| compound | space group | theory | remark | result |
|---|---|---|---|---|
| Au2CoGeS4 | Pmn21 | PBEsol | not the ground state | cell volume (Z = 2) 310.7 Å³ |
| Sn3SeTe2 | Pmmn | PBEsol | - | volume of the conventional unit cell 354.6 Å³; number of atoms in the cell 12 |
| tetragonal TaZnAl2 | I4/mmm | PBEsol | - | volume of the conventional unit cell 123.9 Å³; number of formula units Z 2 |
| tetragonal TiTa4Cr5 | P4/mmm | r2SCAN | - | cell volume V 144.9 Å³; number of atoms in the cell 10 |
| cubic LiPd2Sn | Fm-3m | PBE | - | volume of the unit cell (16 atoms) 256.2 Å³ |
| cubic potassium zinc trifluoride | - | r2SCAN | - | unit cell volume (5 atoms) 66.25 Å³ |
| monoclinic TiTaMo4 | P2/m | PET-OMAD-S (machine-learned potential) | - | conventional cell volume (6 atoms) 93.89 Å³ |
| stishovite (silicon(IV) oxide) | P42/mnm | rSCAN | - | unit cell volume 46.59 Å³; number of atoms in the cell 6; volume per atom 7.764 Å³ |
| Sc4GeAsTe2 | P2/m | PET-OMat-S (machine-learned potential) | - | volume of the unit cell (8 atoms) 186.2 Å³ |
| monoclinic SnSSe | Cc | PBEsol | - | volume of the conventional unit cell 348.0 Å³; number of formula units Z 4; volume per atom 29.00 Å³ |
| cinnabar mercury(II) telluride | - | PBEsol | - | unit-cell volume (6 atoms) 179.6 Å³; volume per atom 29.93 Å³ |
| clinopyroxene CaMnSi2O6 | - | r2SCAN+U | - | unit cell volume 463.6 Å³; number of atoms in the cell 40; volume per atom 11.59 Å³ |
| CuZrSbO5 | P21/c | r2SCAN+rVV10 | - | cell volume V 764.8 Å³; number of formula units Z 8 |
| tetragonal RbAgF3 | I4/mcm | PBEsol | - | conventional cell volume 327.9 Å³; number of formula units Z 4 |
| boron subarsenide (B6As) | - | r2SCAN+D4 | - | unit-cell volume (hexagonal axes) 384.6 Å³; number of formula units Z 6; volume per atom 9.158 Å³ |
| Fr5CuO2Te | P4/mmm | PBEsol | - | cell volume V (Z = 1) 345.0 Å³ |
| cubic Cs2PoI6 | Fm-3m | PET-MAD-S 1.6 (machine-learned potential) | - | volume of the conventional unit cell (36 atoms) 1707 Å³ |
| trigonal In4Se3S | P3m1 | PBEsol+D3 | - | unit cell volume 218.4 Å³; number of formula units Z 1 |
| LiBSe2 | P3m1 | revPBE+D3(BJ) | - | unit cell volume 69.15 Å³; number of formula units Z 1 |
| orthorhombic EuRu2BP | Cmcm | PBE+U | - | unit-cell volume 317.8 Å³; number of formula units Z 4 |
| Lu2AgLiS4 | Pm | PET-OMAD-S (machine-learned potential) | - | unit cell volume (8 atoms) 167.4 Å³ |
| hexagonal CaPtO3 | P63/mmc | MACE-MPA-0 (machine-learned potential) | - | volume of the unit cell (10 atoms) 135.3 Å³ |
| rhombohedral TiRuO3 | R-3m | PBEsol | - | cell volume (hexagonal axes) 158.6 Å³; number of formula units Z 3 |
| hexagonal CdLaPd | P-62m | PBEsol | - | unit cell volume 207.2 Å³; number of atoms in the cell 9 |
| Sr17Cu18AuP18 | C2 | HSE06 | - | conventional cell volume (108 atoms) 2252 Å³ |
| HfZr | P-3m1 | PET-OMAD-S (machine-learned potential) | - | conventional cell volume 131.0 Å³; number of formula units Z 3 |
| MgTe | Fm-3m | PBE | - | unit cell volume (Z = 4) 220.1 Å³ |
| orthorhombic Mg2HfO4 | Imma | r2SCAN+U | - | volume of the unit cell 327.6 Å³; number of formula units Z 4 |
| monoclinic In6PAs4Sb | Pm | PET-OMAD-S+D3(BJ) (machine-learned potential) | - | volume of the unit cell 333.8 Å³; number of formula units Z 1 |
| monoclinic ordered In0.5Al0.25Ga0.25S | Cm | OFR2 | - | cell volume V 371.4 Å³; number of atoms in the cell 16 |
| rhombohedral KScTe2 | R-3m | r2SCAN+rVV10 | - | volume of the unit cell (hexagonal axes, 12 atoms) 383.4 Å³; volume per atom 31.95 Å³ |
| Heusler Ru2HfSn | Fm-3m | PBE | - | cell volume V 268.0 Å³; number of atoms in the cell 16 |